First-principles data

Crystal	Symmetry	Functional	Remark	Result
TaMnNiRh	#119	PBEsol	-	volume of the conventional unit cell 105.3 Å³; number of formula units Z 2
BaSiOS2	#19	PBE	-	unit cell volume (20 atoms) 494.8 Å³
YLu3Sb2Te2	#8	PBEsol	-	conventional cell volume 434.9 Å³; number of atoms in the cell 16
Sr7W4O19	#12	HSE06	-	volume of the unit cell (Z = 2) 795.6 Å³
WSnS3Se	#156	LDA	-	unit cell volume (Z = 1) 117.7 Å³
PbSiO4	#31	LDA	-	cell volume V (Z = 2) 125.7 Å³
MoCu	#166	MACE-MPA-0 (machine-learned potential)	-	conventional cell volume (hexagonal axes) 84.73 Å³; number of formula units Z 3; volume per atom 14.12 Å³
Ru5RhAl6	#123	r²SCAN	-	volume of the unit cell (12 atoms) 159.0 Å³
CrVO3	#1	r²SCAN+U	-	cell volume 198.6 Å³; number of formula units Z 4; volume per atom 9.930 Å³
B2 ZnSc	-	PET-OMat-S (machine-learned potential)	-	unit cell volume (2 atoms) 37.73 Å³
Sc2GaAlSe6	#146	PBEsol	-	conventional cell volume (hexagonal axes) 670.0 Å³; number of atoms in the cell 30
Sn3S2Te4	#156	rVV10	-	conventional cell volume 261.7 Å³; number of atoms in the cell 9; volume per atom 29.08 Å³
TbPdTl	#189	r²SCAN	-	unit cell volume 199.3 Å³; number of formula units Z 3
Mn2SiS4 olivine	-	r²SCAN	-	cell volume 551.3 Å³; number of formula units Z 4
BaGeAs2	I-42d	HSE06+D3	-	unit cell volume 427.0 Å³; number of formula units Z 4; volume per atom 26.69 Å³
Mn2CoIn	#216	r²SCAN+rVV10	not the ground state	cell volume 231.1 Å³; number of atoms in the cell 16; volume per atom 14.44 Å³
BiGaTeO6	P312	r²SCAN	-	cell volume V (9 atoms) 115.6 Å³
PbSi3	R3m	PBEsol	-	unit cell volume (hexagonal axes, 12 atoms) 291.4 Å³; volume per atom 24.28 Å³
SrLaHfTaO4N2	P21	HSE06	-	cell volume V (Z = 2) 268.6 Å³
Cs2SbBr5	#107	r²SCAN+rVV10	-	unit cell volume 625.9 Å³; number of formula units Z 2
Nd2CuO4 (neodymium copper oxide)	#139	MACE-MPA-0 (machine-learned potential)	-	cell volume V 195.3 Å³; number of atoms in the cell 14
Os2Si3	Pbcn	PBEsol	-	unit cell volume (40 atoms) 558.4 Å³
CsRb2P	P63mc	r²SCAN+rVV10	-	unit cell volume 327.8 Å³; number of atoms in the cell 8
Ce3TlO	#221	r²SCAN+rVV10	-	unit-cell volume (Z = 1) 120.5 Å³; volume per atom 24.09 Å³